| Compound | Space group | Functional | Result |
|---|---|---|---|
| L10 CuNi | P4/mmm, #123 | PBEsol | unit cell volume 21.59 Å³; number of atoms in the cell 2 |
| SnIn$_2$S$_4$ | Cmcm, #63 | PBEsol | unit cell volume 605.5 Å³; number of atoms in the cell 28; volume per atom 21.63 Å³ |
| Pb2MgReO6 | Fm-3m | PET-OMat-S (machine-learned potential) | unit cell volume 519.3 Å³; number of formula units Z 4; volume per atom 12.98 Å³ |
| ScB$_4$N$_5$ | I$\bar{4}$, #82 | PET-MAD-S 1.6+D3(BJ) (machine-learned potential) | unit cell volume 142.4 Å³; number of atoms in the cell 20 |
| GeSiO$_4$ | P$\bar{4}$2$_1$m, #113 | LDA | unit cell volume 100.2 Å³; number of atoms in the cell 12 |
| AlCuYP | P4/nmm, #129 | r²SCAN+rVV10 | unit cell volume (Z = 2) 150.4 Å³ |
| AuPd$_3$Pt$_8$ | C2/m, #12 | PBEsol | unit cell volume (Z = 2) 361.0 Å³; volume per atom 15.04 Å³ |
| Sn$_4$SSe$_3$ | Pmmm, #47 | r²SCAN+rVV10 | unit cell volume 209.3 Å³; number of formula units Z 1; volume per atom 26.16 Å³ |